Calculated properties

When AuCu4Sb in F-43m, No. 216 is calculated with PET-OMat-S (machine-learned potential), the average volume per atom is 14.8 Å3/atom.
When CaCu2SiS4 in I-42m, No. 121 is calculated with r²SCAN, the lowest Γ-point phonon frequency excluding acoustic modes (imaginary reported as negative) is 67.26 cm^-1, the direction-averaged optical dielectric constant is 6.140, the long-wavelength index of refraction (isotropic average) is 2.478 and the double refraction (ne − no) is -0.093.
When RbNiUSe3 in Cmcm, No. 63 is calculated with r2SCAN+rVV10, the magnitude of the Ni quadrupole coupling constant is 22.8 MHz and the highest Ni NQR frequency is 12.3 MHz.
We ran PBEsol on antimony sulfobromide in Pnma, No. 62 and found that its heat of formation is -0.47 eV atom⁻¹.
We ran PBEsol+DMFT on Fe2Co2Al3Si in P4/mmm and found that its largest screened d-shell local moment in the paramagnetic phase is 0.416 μ_B, its maximum equal-time d-shell moment is 1.655 μ_B and its mass enhancement factor is 1.521.
We ran r2SCAN+rVV10 on amorphous Al40Zn34In26 oxide (remark: a learned potential made the glass) and found that its Cahill-Pohl lower limit to the thermal conductivity at 300 K is 1.1 W/(m·K), its Cahill-Pohl lower limit to the thermal conductivity at high T is 1.2 W/(m·K), its P-wave velocity VP is 5.70 km/s and its shear-wave velocity VS is 2.94 km/s.
We ran M06-SX on CaAu4In2 in I4/mmm (-3% biaxial strain in the (100) plane, other dimensions held) and found that its calculated bandgap energy is 0.00 eV.
When Tl2NpGeS4 in P2/m, No. 10 is calculated with r2SCAN+rVV10, the Ge 4s orbital occupancy per atom is 1.9, the centroid of the occupied Ge 4s PDOS (E_VBM = 0) is -6.19 eV, the Ge 4p orbital occupancy per atom is 1.7, the S 3p orbital occupancy per atom is 4.5 and the centroid of the occupied S 3p PDOS (E_VBM = 0) is -2.76 eV.